DFT results

Compound & Symmetry & Theory & DOS at the Fermi level [per eV per atom] \\
\hline
Heusler Au2HfIn & - & r2SCAN & 0.27 \\
Sr3CuAg & C2/m, #12 & r2SCAN & 0.68 \\
VFeIrZn & F-43m, #216 & r2SCAN & 0.82 \\
Hf4Fe5Al & P4/mmm, #123 & r2SCAN & 0.29 \\
TaNb2Se4 & C2/m, #12 & r2SCAN & 0.32 \\
CuIn2 & C2/c, #15 & r2SCAN & 0.34 \\
Ti3NbSn2 & Cmmm, #65 & r2SCAN & 0.60 \\
MgAuAl & Pnma, #62 & r2SCAN & 0.32 \\
LaRhAg2 & I4/mmm, #139 & r2SCAN & 0.21 \\
BaCoRuAs2 & I-4m2, #119 & r2SCAN & 0.44 \\
MoRu5Ga4 & P4/mmm, #123 & r2SCAN & 0.78 \\
MoPt2Ge2Si & Pmc2_1, #26 & r2SCAN & 0.21 \\
NdRe2 & P6_3/mmc, #194 & r2SCAN & 0.75 \\
Ag2Au8Ge & P4/mmm, #123 & r2SCAN & 0.29 \\
ordered W0.5Mo0.5Co3 & Pmm2, #25 & r2SCAN & 0.79 \\
NbCuGe & I4/mmm, #139 & r2SCAN & 0.23 \\
LaScPt & P4/nmm, #129 & r2SCAN & 1.07 \\
TiPd14Cu & P4/mmm & r2SCAN & 1.03 \\
Ca2Cu2Ag & P4/mbm, #127 & r2SCAN & 0.40 \\
TaV4Al3 & Pmmm, #47 & r2SCAN & 0.52 \\
TiRh2Sn2 & Pmmn & r2SCAN & 0.39 \\
SrRh4Sn6 & I-42m, #121 & r2SCAN & 0.27 \\
SrAgF6 & R-3m, #166 & r2SCAN & 0.25 \\
Zn5In & Cmmm, #65 & r2SCAN & 0.30 \\